According to r2SCAN meta-GGA, AlBa2EuO5 [P2_1] has an Al 3p orbital occupancy per atom of 0.7, a normalized first moment of the occupied Al 3p projected density of states about the VBM of -3.53 eV, an O 2p orbital occupancy per atom of 5.1 and a normalized first moment of the occupied O 2p projected density of states about the VBM of -2.51 eV.

At the r²SCAN+rVV10 level, BiO6SbSr [P312] shows a cell volume per atom of 15.1 Å³ per atom.